DFT results

r2SCAN meta-GGA gives tetragonal DyNi2P2 in I4/mmm a volume of the conventional unit cell (10 atoms) of 139.2 Å³.
r²SCAN+rVV10 gives tetragonal CaCrO4 in I4_1/amd a volume of the conventional unit cell (Z = 4) of 322.3 Å³.
r²SCAN+rVV10 predicts that TlAgSeCl6 in P312 has a volume of the conventional unit cell (9 atoms) of 258.5 Å³ and a volume per atom of 28.72 Å³.
r2SCAN meta-GGA predicts that rhombohedral KAsO3 in R-3 has a volume of the conventional unit cell (hexagonal axes, Z = 18) of 1733 Å³.
DFT (PBEsol) gives tetragonal BiTh2N2 in I4/mmm a volume of the conventional unit cell (Z = 2) of 225.6 Å³.
HSE06 hybrid DFT gives Mg4ZnSe5 in R3m a volume of the conventional unit cell (hexagonal axes, 30 atoms) of 771.5 Å³.
r2SCAN meta-GGA gives delafossite CuAlO2 in R-3m a volume of the conventional unit cell (hexagonal axes) of 118.8 Å³ and a number of formula units Z of 3.
DFT (PBEsol) predicts that monoclinic Al2Te3 in Cc has a volume of the conventional unit cell (20 atoms) of 621.5 Å³.
r2SCAN meta-GGA gives orthorhombic CsNaLiH3 in Cmcm a volume of the conventional unit cell (24 atoms) of 404.2 Å³.
r²SCANh predicts that tetragonal CaMo2O4 in I-4m2 has a volume of the conventional unit cell (28 atoms) of 334.0 Å³.
r2SCAN meta-GGA gives rhombohedral Zr2Nb3N5 in R-3m a volume of the conventional unit cell (hexagonal axes) of 336.8 Å³ and a number of formula units Z of 3.
MACE-MPA-0+D3(BJ) (machine-learned potential) predicts that monoclinic InGa2Al3P6 in Cm has a volume of the conventional unit cell (24 atoms) of 507.0 Å³.
r2SCAN meta-GGA gives orthorhombic KNiCoSe3 in C222_1 a volume of the conventional unit cell of 575.8 Å³ and a number of atoms in the cell of 24.
DFT (PBEsol) predicts that tetragonal TaVO5 in I4mm has a volume of the conventional unit cell (14 atoms) of 237.3 Å³.
r2SCAN meta-GGA gives LiYMgBN3 in P3m1 a volume of the conventional unit cell of 87.22 Å³, a number of formula units Z of 1 and a volume per atom of 12.46 Å³.
r²SCAN+U predicts that monoclinic V3O7 in P2_1/m has a volume of the conventional unit cell (20 atoms) of 288.8 Å³.
revTPSS gives gamma-Ag2WO4 in Fd-3m a volume of the conventional unit cell of 813.7 Å³, a number of formula units Z of 8 and a volume per atom of 14.53 Å³.
HISS gives monoclinic Zn in C2/m a volume of the conventional unit cell (6 atoms) of 90.16 Å³ and a volume per atom of 15.03 Å³.
PET-OMat-S+D3(BJ) (machine-learned potential) predicts that orthorhombic K2AgSb in Cmcm has a volume of the conventional unit cell (16 atoms) of 526.6 Å³ and a volume per atom of 32.91 Å³.
HSE06 hybrid DFT predicts that In2SiO5 in P-1 has a volume of the conventional unit cell of 393.3 Å³ and a number of atoms in the cell of 32.
GFN1-xTB (tight binding) gives In4NP2As in Pm a volume of the conventional unit cell (8 atoms) of 194.2 Å³ and a volume per atom of 24.27 Å³.
AM05 gives hexagonal TiSiC2 in P6_3mc a volume of the conventional unit cell of 93.51 Å³ and a number of formula units Z of 2.
PET-OMAD-S (machine-learned potential) gives tetragonal TiAg2In in P4mm a volume of the conventional unit cell of 70.57 Å³, a number of atoms in the cell of 4 and a volume per atom of 17.64 Å³.
r²SCAN+rVV10 predicts that orange HgI2 in P4_2/nmc has a volume of the conventional unit cell (Z = 8) of 966.0 Å³.